formula & functional & remark & elastic modulus [GPa] & ⟨CN⟩ & average bond length d$_{avg}$ [Å] & per-atom formation energy [eV/atom] & mean normal stress (positive in compression) [GPa] \\
\hline
silicon-boron glass (54 at.% Si and 46 at.% B, 2.267 g/cc) & r2SCAN+rVV10 & a learned potential made the glass & 143.316 & 4.723 & 2.065 & 0.300 & -4.023 \\
silicon-nitrogen glass (57 at.% Si and 43 at.% N, 2.733 g/cc) & r2SCAN+rVV10 & a learned potential made the glass & 197 & 3.56 & 1.925 & -0.684 & -3.4 \\